Simulation summary

r²SCAN+rVV10 and r²SCAN gives CaSb2O4 [C2/m, No. 12] a wavenumber of the most intense infrared band of 238 cm-1, an integrated molar absorption coefficient of the strongest IR band of 2266 km/mol, a total infrared intensity of 5705 km/mol and a frequency of the highest polar LO mode of 762 cm-1.